Ni$_{4}$YGe$_{2}$ in P4$_{2}$/mnm / DFT (r2SCAN) / Drude plasma frequency 3.34 eV / r.m.s. Fermi speed 2.68 ×10⁵ m/s / ρ·λ 13.2 ×10⁻¹⁶ Ω m² / minimum plasma energy ħω_p 2.91 eV / ħω_p (max) 4.06 eV / ρ$_{0λ}$ along the best axis 10.1 ×10⁻¹⁶ Ω m²
RbGeVBr$_{6}$ in P312 / r2SCAN+U+rVV10 / density-of-states mass of conduction electrons 4.4 mₑ / N$_{C}$ (300 K) 2.3e+20 per cm³ / energy offset of the next same-spin conduction band 1.43 eV / energy of the opposite-spin conduction band minimum above the CBM 1.53 eV / hole effective mass m$_{h}$* 3.7 mₑ / valence-band density-of-states effective mass 4.2 mₑ
Co$_{3}$La$_{4}$O$_{10}$ in Fmm2 / r2SCAN+U / modulus of rigidity 87.5 GPa / Young's modulus of elasticity 225 GPa / Poisson's ratio σ 0.29 / crystal density 7.12 g/cc / bulk modulus under hydrostatic loading 174 GPa / universal anisotropy index A^U 0.08
thallous molybdate in C2 / DFT (r2SCAN) / m$_{h}$ at 3° to the (100) plane normal 1.1 mₑ / hole effective mass m$_{h}$* at 3° from [001] 1.5 mₑ / hole effective mass along the b axis 2.0 mₑ